First-principles data

Q: What does r²SCAN give for HfRuIrAl (F4̄3m)?
A: The average on-site force constant of Hf is 275 N/m, the average on-site force constant of Ru is 230 N/m, the average on-site force constant of Ir is 238 N/m and the average on-site force constant of Al is 133 N/m.

Task: estimate the r2SCAN+rVV10 result for Pnma LaInO3(100) on Fd-3m Co3O4(110).
Answer: work of separation 2.78 J/m², shortest interatomic distance across the interface 1.85 angstrom and interface dipole barrier -1.29 eV

Task: estimate the r²SCAN result for LaRhPd₂Ga₄ (R3̄m).
Answer: bare intraband plasma frequency ħω_p 4.40 eV, minimum Drude plasma frequency over polarization directions 2.69 eV, energy of the lowest plasmon mode 13.96 eV, negative of the ratio of the real to the imaginary part of the permittivity at 633 nm 0.09, solar absorptance at zero transmittance 42 % and T_lum (film thickness 10 nm) 31 %

Q: What does r²SCAN give for LaIrCuGa₅ (Imm2)?
A: The bare intraband plasma frequency ħω_p is 4.41 eV, the minimum Drude plasma frequency over polarization directions is 3.77 eV, the energy of the lowest plasmon mode is 14.14 eV, the negative of the ratio of the real to the imaginary part of the permittivity at 633 nm is 0.07, the solar absorptance at zero transmittance is 39 % and the T_lum (film thickness 10 nm) is 21 %.

Task: estimate the LDA+SOC result for the (100) CaGa₃Al surface (I4mm) (10.8 Å film) (remark: doubtful: it includes the strain energy of another functional's geometry).
Answer: specific surface energy 0.88 J/m²

Task: estimate the r2SCAN+rVV10 result for NbS₂Br₂ (P1̄) (at 300 K).
Answer: size of cubic forces relative to harmonic forces in per cent for classical thermal motion 15, four-phonon share of heat-carrying phonon scattering in per cent 5 and off-diagonal contribution to lattice thermal conductivity in percent 2

Task: estimate the r2SCAN+rVV10 result for the (101̄3) InSiSe₃ surface (P3̄1m) (Se-terminated, with Se, a half layer of Si, Se, In, Se and Se beneath, from the bulk band edges).
Answer: CBM depth below vacuum 4.81 eV

Q: What does r²SCAN give for Ti₆Al₂C (Fm3̄m) (remark: doubtful: it includes the strain energy of another functional's geometry)?
A: The E_f is -0.47 eV per atom.